CHf2N3Zr2 in Cmmm; GGA-PBEsol; volume of the conventional unit cell 189.2 Å³; number of formula units Z 2
In2PSb in P3m1; PET-OMAD-S (machine-learned potential); volume of the conventional unit cell 119.1 Å³; number of atoms in the cell 4
NiPd4Se in C2/m; r²SCAN; volume of the conventional unit cell 175.8 Å³; number of atoms in the cell 12; volume per atom 14.65 Å³
CaClBr in P21/m; OFR2; volume of the conventional unit cell 162.8 Å³; number of atoms in the cell 6